Computed values

Compound; Space group; System; experiment; Functional; Standard entropy at 298.15 K [J/(mol K)]
AlB2-type B2Zr; -; -; standard entropy = 35.84 J/(mol K) (C32); LDA; 34.65
trigonal AsIn3P2; P3m1, trigonal; -; -; GGA-PBEsol; 208.08
hcp Os; -; -; standard entropy = 32.6 J/(mol K) (298.15 K); GGA-PBEsol; 31.72
wurtzite BN; -; -; BN (hexagonal, P63/mmc): standard entropy = 14.8 J/(mol K) (298 K); GGA-PBEsol; 6.814
hexagonal AgAlO2; P63/mmc, hexagonal; -; -; PET-OMAD-S (machine-learned potential); 73.00
rhombohedral BInP2; R3m, rhombohedral; -; -; PET-OMAD-S (machine-learned potential); 90.28
2H-AgCoO2; P63/mmc, hexagonal; -; -; PET-OMAD-S (machine-learned potential); 74.08
α-AlF3; R-3c; -; standard entropy = 66.44 J/(mol K) (298 K); GGA-PBEsol; 68.52
YZn5; P6/mmm; -; -; GGA-PBEsol; 224.16
trigonal CuLuS2; P3m1, trigonal; -; -; PET-OMAD-S (machine-learned potential); 137.76
trigonal C2HfMo; P-3m1, trigonal; -; -; GGA-PBEsol; 85.60
rutile-type O2Si; -; at 8 GPa; O2Si (stishovite, P42/mnm) at ambient pressure: standard entropy = 6.13 cal/(mol K) (298 K); GGA-PBEsol; 24.177